Calculated properties

crystal	space group	functional	remark	result
CoTiO3	R-3	optB86b-vdW	in its own antiferromagnetic order	net magnetic moment 0.00 μB per formula unit
SnO2(N2O4)	P21	r²SCAN+rVV10	-	total magnetic moment 0.00 μB per formula unit
NbNBr	Pmmn	r2SCAN meta-GGA	-	net magnetic moment 0.00 μB per formula unit
LiCa2CuN2	P42/mnm	r2SCAN meta-GGA	-	total spin moment 0.00 μB per formula unit
Li4GdCu5Cd2	P4/mbm	PBE+U	another spin order may be lower	total magnetic moment 8.21 μB per formula unit
K2Cu2PuSe4	C2/m	r²SCAN+rVV10	-	total spin moment per formula unit 0.00 μB
Co6Ge2Si	P-62m	DFT (PBEsol)	another spin order may be lower	magnetic moment 5.03 μB/formula unit
Gd2Si2O7	P21/c	r2SCAN meta-GGA	-	net moment per formula unit 0.00 μB
IrPdO4	Cmmm	AM05	-	net moment 0.00 μB/formula unit
BaHg3ZnTe5	P213	r2SCAN meta-GGA	-	net moment 0.00 μB/formula unit
Y16Zn7SnS32	P-43m	r²SCANh	-	net moment 0.00 μB/formula unit
CuCrRhSe4	Imma	r2SCAN meta-GGA	-	magnetic moment per formula unit 2.39 μB
Sr2CuO3	Pmmm	r2SCAN meta-GGA	-	net moment 0.00 μB/formula unit
Li2NpO3	Cmmm	r2SCAN meta-GGA	-	magnetic moment 0.00 μB per formula unit
TiSnF8	Amm2	r²SCAN+rVV10	-	total magnetic moment per formula unit 0.00 μB
Zr3GaN	Cmcm	r2SCAN meta-GGA	-	total spin moment per formula unit 0.00 μB
MgH2P2O5	I41	DFT (PBE)	-	total spin moment per formula unit 0.00 μB
Mo2OsB2	P4/mbm	r2SCAN meta-GGA	-	total magnetic moment per formula unit 0.00 μ_B
Sc2In2Te3Se	R3m	r2SCAN meta-GGA	-	total magnetic moment 0.00 μB per formula unit
Zn2In2O5	R3m	HSE06 hybrid DFT	-	net magnetic moment 0.00 μB per formula unit
ScHCl	R-3m	vdW-DF3-opt2	-	magnetic moment 0.00 μB/formula unit
Fe6Al2N	P4/mmm	r2SCAN meta-GGA	another spin order may be lower	total magnetic moment 13.89 μB per formula unit
Na2VF6	C2/m	BLYP	-	magnetic moment 1.00 μB per formula unit
KRuO2(OH)	I41/amd	r2SCAN meta-GGA	-	total spin moment 0.00 μB/formula unit
BaAgMnAlS4	I-4	HSE06 hybrid DFT	-	net moment 0.00 μB/formula unit
HfNbVTiO8	Pmmm	DFT (PBEsol)	another spin order may be lower	total magnetic moment 1.74 μB/formula unit
GaVSe3	Pnma	r2SCAN meta-GGA	-	total spin moment 0.00 μB/formula unit
Rb6SnI10	P-31c	r²SCAN+rVV10	-	total magnetic moment 0.00 μB per formula unit
Y3Si2N	P4/mbm	r2SCAN meta-GGA	-	total spin moment per formula unit 0.00 μB
KErH2	P-3m1	r2SCAN meta-GGA	another spin order may be lower	magnetic moment 3.02 μB/formula unit
TlGeS2	Pnma	r²SCAN+rVV10	-	total magnetic moment per formula unit 0.00 μ_B
GdC2	I4/mmm	r²SCAN+D3	in its own antiferromagnetic order	total magnetic moment per formula unit 0.00 μB